Simulation summary

At the revPBE0 level, Ga₃Ra₂BaSi₃H₃ (space group No. 146) shows a theoretical band gap of 1.75 eV.
At the DFT (r2SCAN) level, CaPd2Ge (space group Cmcm) shows an elastic constant C44 of 15.4 GPa, an elastic constant C55 of 49.4 GPa and an elastic constant C66 of 33.6 GPa.
At the DFT (r2SCAN) level, Ag6Te2Se (space group C2/m) shows an interband ε2 at 3 eV of 7.7 and an interband ε2 at 5 eV of 8.7.
At the r2SCAN+U level, SrMn₂P₄O₁₄ (space group No. 2) shows a VB1–VB2 splitting in the spin channel of the VBM of 0.12 eV.
According to r2SCAN+SOC, Si₂Te (space group No. 63) (remark: The undoped crystal's own electrons and holes change the coefficient by 10 μV/K or more up to 10²⁰ per cm³ at 300 K, up to 10²⁰ at 600 K and up to 10²⁰ at 900 K, and the second set's often at heavier doping and lower temperature too. Those values, of which some even have their sign reversed, hang on the overlap, and on giving electrons and holes the same relaxation time. r2SCAN can close a real gap. HSE06 gives these bands a gap of 0.05 eV) has a Seebeck coefficient along c at zero doping and T = 300 K of -17 uV/K, a Seebeck coefficient along c at zero doping and T = 600 K of -96 uV/K and a Seebeck coefficient along c at zero doping and T = 900 K of -160 uV/K.
According to DFT (r2SCAN), non-crystalline Si₀.₅₅₄N₀.₄₄₆:H (17 at.% H, 2.351 g/cm3) (remark: a learned potential made the glass) has an εs of 9.337.
At the DFT (r2SCAN) level, IrRhV₆ (space group No. 200) shows a plasma energy of 3.88 eV, a root-mean-square Fermi velocity of 4.14 ×10⁵ m/s and a ρλ of 13.8 ×10⁻¹⁶ Ω m².
According to DFT (r2SCAN), SnCuNi₂ (space group No. 139) ((001)-plane biaxial strain: +2%, cell clamped out of plane) has a density of states N(E) averaged over approximately EF ± 0.2 eV of 0.585 states/eV per atom, a ⟨vF⟩ of 5.145 10⁵ m/s, an energy relative to the unstrained structure of 10.73 meV per atom and an average in-plane stress (tensile positive) of 6.134 GPa.